Simulation summary

crystal, symmetry, system, theory, remark, result
CrFeF6, "R-3, rhombohedral", 600 K, r2SCAN+U, -, median free path of the heat carriers 10 nm; median group velocity of heat-carrying phonons 3.4 km s⁻¹; median lifetime of heat-carrying phonons 2.6 ps
Ag3ZrBr2Cl6, C2/m, -, r2SCAN+rVV10, -, width of the hyperbolic region 0.17 eV; average interband contribution to Im(ε) in the 800–2500 nm range 1.9
Sn3FeMn2, "Cmmm, orthorhombic", -, DFT-r2SCAN, -, Mn–Fe nearest-neighbor distance 2.70 Å; Mn–Sn nearest-neighbor distance 2.70 Å; Fe–Sn nearest-neighbor distance 2.75 Å
Al2BeSe4, "Fd-3m, cubic", -, DFT-HSE06, -, calculated direct band gap 2.30 eV
D022 niobium trialuminide, "I4/mmm, tetragonal", "Nb-site Pt (Pt_Nb), 1/9 substitution", DFT-r2SCAN, -, N(E) within ~0.4 eV of E_F 0.167 states/eV per atom
Lu4S4TeSe, "C2/m, monoclinic", -, DFT-PBEsol, -, G_H 29.77 GPa; VRH Young's modulus 75.28 GPa; ω_max(Γ) of the simulation cell 330.3 cm⁻¹; mixing enthalpy with respect to Immm Lu2S2Se and Immm Lu2S2Te 11.98 meV per atom; ν_H 0.264; longitudinal wave speed c_L in a polycrystal 3.751 km s⁻¹
SnGe2O6, C2/c, -, DFT-r2SCAN, -, m*_DOS (electrons) 0.35 m0; CB effective density of states at 300 K 5.1e+18 per cm³; CB1–CB2 separation 2.98 eV; effective mass (holes) 3.7 m0; density of states effective mass of holes 4.4 m0; valence-band effective DOS at 300 K 2.3e+20 per cm³
RbAuBr2Cl, I4/mmm, -, r2SCAN+rVV10, -, ΔE_hull 0.0 meV per atom; E_coh 2.84 eV atom⁻¹; volumetric mass density 5.13 g/cc; formation enthalpy with spin-orbit coupling -1.056 eV atom⁻¹
TlNaCsSb, "R3m, rhombohedral", -, r2SCAN with spin–orbit coupling, -, electronic band gap at the r2SCAN+SOC level 0.63 eV
bilayer with PtO2 on top of SnSe2, -, -, r2SCAN+rVV10 with HSE06 band edges, this method failed a lab check: barrier for holes, barrier height for holes going from the bottom layer to the top layer 1.573 eV
In5Pd4La2, "Fmmm, orthorhombic", -, DFT-r2SCAN, -, orbital-resolved DOS at E_F for La 5d (eV⁻¹ per La atom) 0.59; orbital-resolved DOS at E_F for La 4f (eV⁻¹ per La atom) 0.076; orbital-resolved DOS at E_F for Pd 4d (eV⁻¹ per Pd atom) 0.15; orbital-resolved DOS at E_F for In 5s (eV⁻¹ per In atom) 0.032; orbital-resolved DOS at E_F for In 5p (eV⁻¹ per In atom) 0.34
Zr3HfBN3, "Pm-3m, cubic", -, DFT-r2SCAN, -, orbital-resolved DOS at E_F for Hf 5d (eV⁻¹ per Hf atom) 0.52; orbital-resolved DOS at E_F for Zr 4d (eV⁻¹ per Zr atom) 0.36; orbital-resolved DOS at E_F for B 2p (eV⁻¹ per B atom) 0.31; orbital-resolved DOS at E_F for N 2p (eV⁻¹ per N atom) 0.097
RuCoMnSb, "F-43m, cubic", -, DFT-r2SCAN, -, reflectivity (450 nm) 50 %; reflectivity (550 nm) 48 %; reflectivity (633 nm) 44 %; reflectivity (650 nm) 43 %
monoclinic hafnium(IV) oxide, "P2_1/c, monoclinic", Ta-Y pair (Ta_Hf–Y_Hf), DFT-HSE06, -, total magnetization for charge state q = +1 1 μB; total magnetization for charge state q = 0 0 μB; total magnetization for charge state q = -1 1 μB; total magnetization for charge state q = -2 2 μB
Ag5HgSbO6, P-31c, -, DFT-r2SCAN, -, onset of interband transitions 1.10 eV; absorptance averaged over the solar spectrum in the opaque limit 77 %; luminous transmittance T_lum for a 10 nm thin film 68 %; width of the hyperbolic region 0.00 eV; average interband contribution to Im(ε) in the 800–2500 nm range 1.0
Ag4OSe, "P4mm, tetragonal", -, DFT-HSE06, -, calculated E_gap 1.8 eV